First-principles data

Ni3Zn5 (space group P4/mmm) by r2SCAN -> unit cell volume 96.64 Å³, number of formula units Z 1
Ta2Co3P (space group P63/mmc) by r2SCAN -> conventional cell volume 146.9 Å³, number of atoms in the cell 12
CoPd2Ni (space group Cm) by PBEsol -> unit cell volume 101.5 Å³, number of atoms in the cell 8
Li2CaThTe4 (space group P2/m) by CAM-B3LYP -> conventional cell volume (Z = 1) 248.5 Å³, volume per atom 31.06 Å³
NiScO3 (space group R3) by r2SCAN+U+rVV10 -> unit cell volume (hexagonal axes, Z = 6) 304.2 Å³
TiWO4 (space group C2/m) by r2SCAN+rVV10 -> volume of the unit cell 254.6 Å³, number of formula units Z 4
Y2TeS (space group R-3m) by vdW-DF3-opt1 -> unit-cell volume (hexagonal axes) 292.0 Å³, number of formula units Z 3, volume per atom 24.33 Å³
SiGe5 (space group I-4m2) by PBEsol -> conventional cell volume 269.2 Å³, number of atoms in the cell 12